Calculated properties

Compound & Space group & System & Method & Remark & Result \\
\hline
As$_3$Ge$_2$Sb & Pbam & gap: HSE06, wavelength: 365, period: 100, width: 30, height: 150 & r2SCAN with the gap of HSE06, with independent particles & - & optical constant n of the film at a wavelength of 365 nm 4.01; k (film, λ = 365 nm) 2.12 \\
Mg$_{13}$Rh & C2/m & - & r2SCAN & - & small-sphere absorption in water over the 400–700 nm range 9.1 μm²/μm³; small-sphere absorption in water over the 700–1350 nm range 2.3 μm²/μm³ \\
F$_8$H$_2$Na$_2$Ru & C2/m & - & r2SCAN shifted to the HSE06 gap & - & n(589 nm) at 32° from c 1.52; refractive index along the b axis at 589 nm 1.53; n (λ = 589 nm, E at 57° to a) 1.53 \\
MoN$_2$Ta & Pmm2 & - & r2SCAN & - & DOS within ~0.2 eV of E$_F$ 0.374 states/eV per atom; average Fermi velocity 4.578 10⁵ m/s \\
CaZnZr & I4/mmm & - & r2SCAN & - & number of electrons outside the atoms per formula unit 0.08 \\
CdHgSe$_4$Zn$_2$ & P3m1 & +2.25% shear strain between [11-20] and [1-100] & HLE17 & - & calculated smallest direct gap 0.932 eV \\
F$_6$Li$_3$Sc & P$\bar{3}$c1 & - & r2SCAN & - & scandium 3d occupation number per atom 1.0; VBM-referenced center of mass of the occupied Sc 3d partial DOS -1.89 eV; fluorine 2p occupation number per atom 5.7; VBM-referenced center of mass of the occupied F 2p partial DOS -1.14 eV \\
C36H30N4 & P-1 & - & r2SCAN+rVV10 shifted to the HSE06 gap & - & calculated optical absorption onset relative to E$_g$ 0.03 eV; direct absorption onset at α = 10 μm⁻¹ 1.08 eV; ideal solar cell efficiency for a 0.5 μm thick absorber with direct absorption only 19.8 % \\
Cl$_7$Na$_2$Sn$_2$Tl & Imm2 & - & r2SCAN+rVV10 & - & splitting of the top two valence bands 0.26 eV \\
VB$_2$(10$\bar{1}$2)/NiF$_2$(100) interface & - & - & r2SCAN+rVV10 & this method failed a lab check: work of separation & work of separation W$_{sep}$ 1.31 J/m2 \\
P in place of Si at the interface of Ti(0001) on 4H-SiC(0001) & - & 3.05×10¹⁴ per cm² & r2SCAN & a lone dopant may differ; an idealized interface; this method failed its lab check on Si and Ge & substitutional site energy on the Si site in the interior of 4H-SiC, relative to the main interface site 1.61 eV; energy of the impurity substituting for Si in the fifth atomic layer of 4H-SiC, relative to the main interface site 1.38 eV; E(Si site, 3rd atomic layer of 4H-SiC) − E(main interface site) 0.93 eV; Si-substitutional impurity energy in the first 4H-SiC atomic layer at the interface, with the main interface site as zero 0.00 eV \\
Ti2RhPd & I4/mmm & - & r2SCAN & - & interband part of Im ε(ω) at a photon energy of 0.5 eV 76; interband part of Im ε(ω) at a photon energy of 0.75 eV 45; interband part of Im ε(ω) at a photon energy of 1 eV 40; interband part of Im ε(ω) at a photon energy of 1.25 eV 34; interband part of Im ε(ω) at a photon energy of 1.5 eV 29; interband part of Im ε(ω) at a photon energy of 2 eV 16 \\
Ca2Ni7AlP3 & I-4m2 & - & r2SCAN & - & B$_0$ 141 GPa \\
OZr$_3$ & P6$_3$22 & +1% biaxial strain in the (0001) plane, other dimensions held & r2SCAN & - & DOS within ~0.2 eV of E$_F$ 0.647 states/eV per atom; E$_{strained}$ − E$_{unstrained}$ 3.486 meV atom⁻¹; ⟨σ$_∥$⟩ (tension positive) 3.146 GPa \\
CsSe$_3$YZn & Cmcm & valence-band holes & r2SCAN with spin–orbit coupling & - & maximum power factor divided by relaxation time at 300 K 5.8 ×10¹⁰ W/(m K² s); maximum power factor divided by relaxation time at 600 K 13 ×10¹⁰ W/(m K² s); maximum power factor divided by relaxation time at 900 K 20 ×10¹⁰ W/(m K² s) \\
ZnSe0.5Te0.5/ZnSe on GaAs(001) & - & - & HSE06 with spin–orbit coupling & - & conduction band offset (second layer relative to the first layer) -0.347 eV; valence band offset (first layer relative to the second layer) 0.750 eV; calculated band gap E$_g$ of the first layer 1.92 eV; calculated band gap E$_g$ of the second layer 2.32 eV \\